Calculated properties

With r²SCAN+DMFT at 600 K with a fixed double counting, paramagnetic, from the conductivity under 0.5 eV, we obtain for GdMnSi in P4/nmm a DMFT plasma frequency from the optical conductivity below 0.5 eV of 3.32 eV.